DFT results

| Compound | Space group | Functional | Result |
|---|---|---|---|
| Mg2PbSnTe4 | P2/m | HSE06 | unit cell volume 238.3 Å³; number of atoms in the cell 8 |
| La8PtP3Te4 | #166 | r2SCAN+rVV10 | unit cell volume (hexagonal axes) 1473 Å³; number of formula units Z 3; volume per atom 30.69 Å³ |
| SbGaCl6 | #148 | SevenNet-0 (machine-learned potential) | unit cell volume (hexagonal axes) 641.4 Å³; number of formula units Z 3 |
| alpha-potassium erbium tungstate | - | r2SCAN | unit cell volume (48 atoms) 621.1 Å³ |
| RhPtBi6 | #12 | r2SCAN+rVV10 | unit cell volume (Z = 4) 927.4 Å³ |
| IrPt2NiSi4 | #6 | PBEsol | unit cell volume 111.6 Å³; number of formula units Z 1; volume per atom 13.95 Å³ |
| NaBa2AgO4 | #139 | r2SCAN+rVV10 | unit cell volume (16 atoms) 264.6 Å³ |
| bct Sn | I4/mmm | r2SCAN | unit cell volume 54.44 Å³; number of atoms in the cell 2 |